Computed values

With r²SCAN, we obtain for Ba₄PdTi₂O₁₀ (Cmce) a vibrational entropy (50 K) of 41 J/(mol K), a vibrational entropy (100 K) of 126 J/(mol K), a vibrational entropy (200 K) of 284 J/(mol K), a vibrational entropy (298 K) of 411 J/(mol K), a vibrational entropy (600 K) of 673 J/(mol K) and a vibrational entropy (1000 K) of 882 J/(mol K).

With PBEsol+DMFT, we obtain for Y₃Fe₂Cd (P4/mmm) an electronic heat capacity coefficient γ of 52.068 mJ/(mol K²).

With r²SCAN, we obtain for NiAs-type IrSn an isochoric heat capacity (50 K) of 20.2 J/(mol K), an isochoric heat capacity (100 K) of 37.4 J/(mol K), an isochoric heat capacity (200 K) of 46.2 J/(mol K), an isochoric heat capacity (298 K) of 48.2 J/(mol K), an isochoric heat capacity (600 K) of 49.4 J/(mol K) and an isochoric heat capacity (1000 K) of 49.8 J/(mol K).

Calculations on ZrCu₂In (Fm3̄m) (pressurized to 6 GPa) with PET-OMAD-S (machine-learned potential) yield a lowest optical phonon at the zone centre (negative if imaginary) of 145.6 cm⁻¹, a mean linear thermal expansion coefficient at 300 K of 11.82 10⁻⁶/K, a mean Grüneisen parameter at 300 K of 2.023, a heat capacity at constant pressure at 300 K of 97.24 J/(mol K) and an entropy at 298.15 K of 141.92 J/(mol K).